{"formula": "hexagonal Rb₂Ga₂SiGe", "sg": "P-6m2", "xc": "DFT (LDA)", "remark": "doubtful: the gap is so narrow that the bands may be crossed or inverted", "calculated smallest direct gap [eV]": 0.381}
{"formula": "monoclinic CsRbLi₂Sn₂S₄", "sg": "Cm", "xc": "PBE0", "remark": "doubtful: it relaxed to a cell whose proportions differ from the given one's by over 8%", "calculated smallest direct gap [eV]": 3.049}
{"formula": "LiCuZnHfS4", "sg": "P222", "case": "-1% uniaxial strain along [010]", "xc": "r2SCAN0", "calculated smallest direct gap [eV]": 3.590}
{"formula": "triclinic RbCdSbBr₃Cl₃", "sg": "P1", "case": "-0.8% uniaxial strain along [100]", "xc": "r2SCAN0+SOC", "calculated smallest direct gap [eV]": 4.554}
{"formula": "orthorhombic BaPbHf₂O₆", "sg": "Imm2", "xc": "DD-r2SCANH", "calculated smallest direct gap [eV]": 5.909}
{"formula": "trigonal CsLiNiF₆", "sg": "P312", "case": "on the lattice of CsLiPdF6", "xc": "SOGGA", "calculated smallest direct gap [eV]": 1.658}
{"formula": "Li2O", "sg": "P42/mnm", "case": "+3% biaxial strain in the (001) plane", "xc": "DFT-HSE06", "calculated smallest direct gap [eV]": 4.721}
{"formula": "tetragonal FrInO₂", "sg": "I-42d", "xc": "DFT-HSE06", "calculated smallest direct gap [eV]": 3.139}
{"formula": "monoclinic Cu₂ZnY₂Se₅", "sg": "Cm", "case": "on the lattice of Cu2ZnIn2Se5", "xc": "r2SCANh", "calculated smallest direct gap [eV]": 1.674}
{"formula": "orthorhombic BaPb₃S₄", "sg": "Cmmm", "case": "+1.6% uniaxial strain along [010], other dimensions held", "xc": "DSH", "calculated smallest direct gap [eV]": 1.522}
{"formula": "monoclinic BeCdSe₂", "sg": "Cm", "case": "at 1 GPa", "xc": "HSE12", "calculated smallest direct gap [eV]": 2.818}
{"formula": "MgWO4", "sg": "I41/a", "xc": "HISS", "calculated smallest direct gap [eV]": 5.273, "experiment": "MgWO4 (wolframite, P2/c): band gap = 4.06 eV (direct, optical absorption)"}
{"formula": "tetragonal NaGaSnO₄", "sg": "I-4", "xc": "DFT-HSE06", "calculated smallest direct gap [eV]": 4.050, "hole mass (harmonic mean over directions) [m_e]": 1.309}
{"formula": "rhombohedral hexalithium uranate (Li₆UO₆)", "sg": "R-3m", "case": "+1% uniaxial strain along [1-100]", "xc": "PBEsol+SOC", "calculated smallest direct gap [eV]": 1.812}
{"formula": "R-niobium(V) oxide", "sg": "C2/m", "case": "-3% uniaxial strain along [001]", "xc": "HISS", "calculated smallest direct gap [eV]": 5.079, "energy relative to the unstrained cell [meV/atom]": 11.43, "uniaxial stress, positive in tension [GPa]": -9.808, "experiment": "unstrained Nb2O5 (orthorhombic, Pbam): band gap = 3.5 eV"}
{"formula": "orthorhombic Al₃P₂As", "sg": "Imm2", "case": "+1.5% biaxial strain in the (100) plane", "xc": "B1WC", "calculated smallest direct gap [eV]": 2.233}
{"formula": "rhombohedral LaAl₄AgS₈", "sg": "R3m", "xc": "DFT-HSE06", "calculated smallest direct gap [eV]": 2.527, "hole mass (harmonic mean over directions) [m_e]": 0.789}
{"formula": "trigonal Bi₂InGaC₂O₂", "sg": "P3m1", "case": "on the lattice of Y2InGaC2O2", "xc": "DFT-HSE06", "calculated smallest direct gap [eV]": 1.790}
{"formula": "RbYIn2Cl6", "sg": "R3", "xc": "WC", "calculated smallest direct gap [eV]": 3.892}
{"formula": "hexagonal molybdenum dinitride (MoN₂)", "sg": "P6₃/mmc", "case": "at 10 GPa", "xc": "B3LYP", "calculated smallest direct gap [eV]": 2.162}
{"formula": "rhombohedral CaMgSbCl", "sg": "R-3m", "case": "on the lattice of CaMgAsCl", "xc": "HSE06+D3", "calculated smallest direct gap [eV]": 2.534}
{"formula": "monoclinic Ba₂Sb₂Se₅", "sg": "P2₁/c", "xc": "TASK", "calculated smallest direct gap [eV]": 2.055}
{"formula": "SnCd3STe3", "sg": "P3m1", "case": "+1.6% biaxial strain in the (11-20) plane", "xc": "DFT-HSE06", "calculated smallest direct gap [eV]": 1.706, "energy relative to the unstrained cell [meV/atom]": 2.163, "mean in-plane stress, positive in tension [GPa]": 0.730}
{"formula": "orthorhombic copper zinc silicon selenide", "case": "-1% biaxial strain in the (010) plane", "xc": "r2SCANh", "calculated smallest direct gap [eV]": 1.674, "experiment": "unstrained Cu2ZnSiSe4 (wurtz-stannite, Pmn21): smallest direct gap = 2.35 eV (300 K)"}
{"formula": "SrPb2O2Cl2", "sg": "C2/m", "case": "sheet, 1 layer", "xc": "HISS", "calculated smallest direct gap [eV]": 4.529}
{"formula": "rhombohedral Y₂InAlS₆", "sg": "R3", "xc": "DD-r2SCANH", "calculated smallest direct gap [eV]": 3.262}
{"formula": "ScCd3AlO6", "sg": "R3m", "case": "at 12 GPa", "xc": "TASK", "calculated smallest direct gap [eV]": 1.847}
{"formula": "orthorhombic GaAl₃P₂As₂", "sg": "Amm2", "xc": "DFT (LDA)", "calculated smallest direct gap [eV]": 1.328}
{"formula": "trigonal Mg₃HgZn₄Se₈", "sg": "P3m1", "case": "-3% biaxial strain in the (0001) plane", "xc": "DFT-HSE06", "calculated smallest direct gap [eV]": 1.454, "energy relative to the unstrained cell [meV/atom]": 15.41, "mean in-plane stress, positive in tension [GPa]": -3.282}
{"formula": "monoclinic Pb₅SSe₄", "sg": "C2/m", "case": "+2% biaxial strain in the (001) plane", "xc": "LAK", "calculated smallest direct gap [eV]": 1.044}
{"formula": "Ag2AlInS2Te2", "sg": "C2", "xc": "DFT-HSE06", "calculated smallest direct gap [eV]": 1.642}
{"formula": "rhombohedral KTlI₂(11-20)", "sg": "R-3m", "case": "9.8 Å film", "xc": "HSEsol", "calculated smallest direct gap [eV]": 3.773}